| crystal | symmetry | theory | result |
|---|---|---|---|
| Ga₄Sb₃N | Pm-3m | BEEF-vdW | unit-cell volume (Z = 1) 178.3 Å³ |
| SnTeSe | Pmn2₁ | PBEsol | unit-cell volume 180.0 Å³; number of formula units Z 2 |
| SiTe2 | Pa-3 | PET-OMat-S (machine-learned potential) | unit-cell volume (12 atoms) 324.6 Å³ |
| PdS | P4₂/mmc | MACE-MPA-0 (machine-learned potential) | unit-cell volume 77.36 Å³; number of atoms in the cell 4 |
| Pt₃CoFe₂ | P2/m | PBEsol | unit-cell volume 79.62 Å³; number of formula units Z 1; volume per atom 13.27 Å³ |
| BaCl₂ | Pnma | PBEsol+D3(BJ) | unit-cell volume 327.4 Å³; number of formula units Z 4 |
| TiMgTeO₆ | P312 | r²SCAN+D3(BJ) | unit-cell volume (Z = 1) 99.44 Å³ |
| GaAg₂Cs₃S₄ | P2₁/c | r²SCAN+rVV10 | unit-cell volume (Z = 4) 1301 Å³ |
| Mo₂Zr₂C₃N | R-3m | r2SCAN | unit-cell volume (hexagonal axes) 277.3 Å³; number of atoms in the cell 24 |
| Zr₄Mg₃ | P6₃/m | r2SCAN | unit-cell volume (14 atoms) 317.8 Å³; volume per atom 22.70 Å³ |
| Mn₂OSe | R-3m | SevenNet-0 (machine-learned potential) | unit-cell volume (hexagonal axes, 12 atoms) 186.3 Å³ |
| ZrCu₂Tl₂Te₄ | C2/m | r²SCAN+rVV10 | unit-cell volume (Z = 2) 492.5 Å³; volume per atom 27.36 Å³ |
| Pb₂SeTe | P2₁/m | r²SCAN+rVV10 | unit-cell volume 505.4 Å³; number of atoms in the cell 16; volume per atom 31.59 Å³ |
| TiHf₃O₈ | P-4m2 | SevenNet-l3i5 (machine-learned potential) | unit-cell volume (12 atoms) 131.7 Å³ |
| FeSrBa₂O₆ | I4/m | PBEsol | unit-cell volume (Z = 2) 292.3 Å³ |
| SrGa2Se4 | Cccm | PBEsol | unit-cell volume (28 atoms) 729.5 Å³; volume per atom 26.05 Å³ |